Simulation summary

1. Ir3Cu (P4/mmm): SevenNet-0 (machine-learned potential) unit-cell volume 57.22 Å³, number of atoms in the cell 4, volume per atom 14.30 Å³
2. Sc3TiB8 (Fmmm): r2SCAN unit-cell volume (48 atoms) 462.7 Å³
3. tuite (Ca3O8P2): SevenNet-l3i5 (machine-learned potential) unit-cell volume (hexagonal axes, 39 atoms) 459.8 Å³, volume per atom 11.79 Å³
4. Cu3In2Pd2 (C2/m, monoclinic): HSE06 unit-cell volume 216.1 Å³, number of atoms in the cell 14
5. Al2SSe (P-6m2, hexagonal): PBE+D3 unit-cell volume 190.6 Å³, number of formula units Z 2
6. Ca7Ir16O48Ti (C2/m, monoclinic): r2SCAN unit-cell volume 1790 Å³, number of atoms in the cell 144, volume per atom 12.43 Å³
7. AgCu2Sc6 (Immm, orthorhombic): r2SCAN unit-cell volume (Z = 4) 736.9 Å³, volume per atom 20.47 Å³
8. GeHf3O8 (I-42m, tetragonal): GAM unit-cell volume (24 atoms) 266.7 Å³
9. AsCuPdSe2 (Cmc2_1, orthorhombic): r2SCANh unit-cell volume 388.8 Å³, number of formula units Z 4
10. CuMnNi6 (P4/mmm, tetragonal): r2SCAN unit-cell volume (8 atoms) 87.53 Å³
11. Pt4Si4Y3 (Immm, orthorhombic): r2SCAN unit-cell volume (Z = 2) 407.9 Å³, volume per atom 18.54 Å³
12. As2BaCaZn (Cmc2_1, orthorhombic): HISS unit-cell volume (Z = 4) 534.4 Å³, volume per atom 26.72 Å³